[r2SCAN+U+rVV10] nickel oxide (NiO₂) in R-3m, no. 166: volume of the conventional unit cell (hexagonal axes, 9 atoms) = 87.39 Å³, volume per atom = 9.710 Å³
[MACE-MPA-0 (machine-learned potential)] indium aluminum phosphide (In₅AlP₆) in Pm, no. 6: volume of the conventional unit cell (12 atoms) = 307.0 Å³
[Tersoff (force field)] SiGe₃ in P-4m2, no. 115: volume of the conventional unit cell = 87.74 Å³, number of formula units Z = 1, volume per atom = 21.94 Å³
[GGA-PBEsol] Ti2Si3C5 in Cm: volume of the conventional unit cell (Z = 2) = 226.7 Å³